Simulation summary

[DFT-LDA] cubic SrTiO3 (Pm-3m): static k value = 868.9; vs experiment: static permittivity = 300 (perovskite, 298 K)
[r2SCAN meta-GGA] K3Be2(N3)N2 (Aea2): static k value = 6.7
[DFT (PBE)] hexagonal La2O3 (P-3m1), -2% uniaxial strain along [0001]: static k value = 30.5; vs experiment: unstrained La2O3 (P-3m1): static permittivity = 30 (approximate value)
[r²SCAN+rVV10] BiSrK (P4/nmm): static k value = 17.9
[DFT (PBEsol)] rh-In2O3, strained +3% in shear between [1-100] and [0001] (remark: doubtful): static k value = 13.3
[DFT (PBEsol)] InAlSc4N6 (Pm) (remark: doubtful): static k value = 47.1
[PBEsol+D4] 2H-GaCuO2 (P6_3/mmc), (0001) plane strained biaxially by +2%: static k value = 10.6
[r²SCAN+rVV10] Sn3ScCl9 (R-3): static k value = 18.4
[r2SCAN meta-GGA] LiCdInO3 (Imm2): static k value = 18.1
[DFT (PBEsol)] SrHfO3 (Imma): static k value = 32.2; vs experiment: SrHfO3 (Pnma): static permittivity = 28 (single crystal)
[r2SCAN meta-GGA] La3SbO7 (Cmcm): static k value = 30.1
[r²SCAN+rVV10] LuAlF6 (R-3): static k value = 6.0
[r²SCAN+rVV10] Li3TlCl6 (R3): static k value = 10.5
[DFT (PBEsol)] TiO2 (P6422): static k value = 8.1; vs experiment: TiO2 (rutile, P42/mnm): static permittivity = 100 (ceramic)
[HSE06 hybrid DFT] MoLiO3F (C2/m): static k value = 12.1
[DFT (PBEsol)] Sr2KAsI2 (P-6m2), lattice fixed to that of RbSr2AsI2 (remark: doubtful): static k value = 10.7
[r2SCAN meta-GGA] KLi2Br3 (Cmc21): static k value = 4.8
[r²SCAN+rVV10] RbGeBr3 (R3m): static k value = 22.6
[r²SCAN+rVV10] PdK2Cl4 (P4/mmm): static k value = 4.5
[DFT (PBEsol)] Sr3CaSe4 (Pm-3m): static k value = 12.8
[r2SCAN meta-GGA] V2ZrO7 (R-3m): static k value = 14.0; vs experiment: V2ZrO7 (Pa-3): static permittivity = 15.8 (298 K, above 10 MHz, ceramic with some porosity)
[r2SCAN meta-GGA] calcite-type AlBO3 (R-3c): static k value = 8.2
[r2SCAN meta-GGA] Na2Ni3S4 (R-3m): static k value = 18.0
[DFT (PBEsol)] In2B3N5 (Imm2): static k value = 14.0